Calculated properties

| crystal | space group | functional | remark | Pugh's ratio B/G | longitudinal sound velocity [km s⁻¹] | transverse sound velocity [km s⁻¹] | average sound speed v_avg [km s⁻¹] | Debye temp. [K] | minimum phonon thermal conductivity [W/(m K)] |
|---|---|---|---|---|---|---|---|---|---|
| rhombohedral V2CSb | R-3m | DFT (r2SCAN) | metallic, and in good metals electrons carry most of the heat | 1.83 | 6.00 | 3.38 | 3.76 | 467 | 1.2 |
| hexagonal ThZn2 | P6/mmm | DFT (r2SCAN) | metallic, and in good metals electrons carry most of the heat | 2.47 | 3.63 | 1.86 | 2.09 | 224 | 0.53 |
| tetragonal Y2Pd9Sn | P4/mmm | DFT (r2SCAN) | metallic, and in good metals electrons carry most of the heat | 2.51 | 4.65 | 2.37 | 2.66 | 309 | 0.80 |
| triclinic K4U5O15(TeO3)2 | P-1 | DFT (r2SCAN) | - | 1.37 | 3.46 | 2.11 | 2.33 | 269 | 0.64 |
| hexagonal Zr2CrAl3 | P63/mmc | DFT (r2SCAN) | metallic, and in good metals electrons carry most of the heat | 1.29 | 6.91 | 4.26 | 4.70 | 537 | 1.3 |
| Ba4Mg3Au | P4/mmm | DFT (r2SCAN) | metallic, and in good metals electrons carry most of the heat | 1.84 | 2.81 | 1.58 | 1.76 | 154 | 0.29 |
| Ag2NiCrF7 weberite | - | r²SCAN+U | - | 2.92 | 4.91 | 2.38 | 2.67 | 338 | 0.97 |
| orthorhombic Al2CrCl8 | Pca21 | r²SCAN+U+rVV10 | - | 1.61 | 3.03 | 1.77 | 1.96 | 198 | 0.42 |
| orthorhombic KHo2CuSe4 | Cmcm | r²SCAN+rVV10 | - | 1.76 | 3.87 | 2.20 | 2.44 | 250 | 0.54 |
| tetragonal Sc5ZnGa4 | P4/mmm | DFT (r2SCAN) | metallic, and in good metals electrons carry most of the heat | 2.00 | 5.25 | 2.88 | 3.21 | 361 | 0.87 |
| triclinic BaAu2SnSe3S | P1 | r²SCAN+rVV10 | - | 2.95 | 2.64 | 1.27 | 1.43 | 140 | 0.31 |
| GaIrS3 | P21/m | r²SCAN+rVV10 | - | 1.84 | 3.65 | 2.05 | 2.28 | 250 | 0.58 |
| trigonal La2Au4ZnBi | P-3m1 | DFT (r2SCAN) | metallic, and in good metals electrons carry most of the heat | 4.20 | 3.03 | 1.29 | 1.45 | 150 | 0.37 |
| Ca2MgCu3Sn4 | P-4m2 | DFT (r2SCAN) | metallic, and in good metals electrons carry most of the heat | 2.52 | 4.09 | 2.09 | 2.34 | 248 | 0.58 |
| Y2PtSn | P21/m | DFT (r2SCAN) | metallic, and in good metals electrons carry most of the heat | 2.09 | 4.07 | 2.20 | 2.45 | 250 | 0.55 |
| Ca2Ni4SnAs3 | P-4m2 | DFT (r2SCAN) | metallic, and in good metals electrons carry most of the heat | 2.65 | 4.93 | 2.47 | 2.77 | 321 | 0.83 |